Computed values

| Compound | Symmetry | System | Method | Remark | Result |
|---|---|---|---|---|---|
| Sn3Ba4O10 | I4/mmm | O interstitial | r²SCAN with HSE06 band edges | further charges may be stable | (+/0) donor level above the valence band 0.97 eV; (+/0) donor level below the conduction band 2.15 eV; (0/2-) transition level above the valence band 2.73 eV; (0/2-) transition level below the conduction band 0.40 eV |
| amorphous Al3NO3 | - | H interstitial, mean over sites | HSE | this method failed its lab check in oxides; a learned potential made the glass | (+/-) transition level above the valence band 3.19 eV; (+/-) transition level below the conduction band 1.38 eV |
| ZrO2 | Pca21 | interstitial P | DD-RSH-CAM | - | (-/3-) transition level above the valence band 4.66 eV; (-/3-) transition level below the conduction band 1.78 eV |
| GeSe2O6 | Pa-3 | O vacancy | HSE | - | (-/2-) double acceptor level above the valence band 4.75 eV; (-/2-) double acceptor level below the conduction band 0.34 eV |
| Ruddlesden-Popper Ti2Ca3O7 | - | Ti-on-Ca antisite defect, site 8b at 0.19 0.24 0.08 | HSE | further charges may be stable | (2+/+) double donor level above the valence band 3.95 eV; (2+/+) double donor level below the conduction band 0.11 eV |
| ZrPdBi2O6 | C2 | O interstitial | r²SCAN with HSE06 band edges | further charges may be stable | (-/2-) double acceptor level above the valence band 0.67 eV; (-/2-) double acceptor level below the conduction band 1.95 eV |
| norsethite BaMgC2O6 | R-3c | Ba-site La | r²SCAN with HSE06 band edges | further charges may be stable | (-/3-) transition level above the valence band 5.70 eV |
| alpha-Al2O3 | R-3c | defect pair of O-site Cl and an Al vacancy | r²SCAN | Cl_O–v_Al can rearrange into a lower defect | (+/0) donor level above the valence band 0.64 eV; (0/-) acceptor level above the valence band 1.02 eV; (-/2-) double acceptor level above the valence band 1.43 eV |